compound & space group & theory & E_above_hull [meV per atom] & cohesive energy [eV/atom] & density of states at the Fermi energy [per eV per atom] & bare Sommerfeld coefficient [mJ/(mol K²)] & crystallographic density D$_{x}$ [g/cc] \\
\hline
La$_{6}$P$_{2}$NS$_{3}$ & C2/m, monoclinic & r²SCAN+rVV10 & 48 & 5.98 & 0.36 & 10.2 & 5.58 \\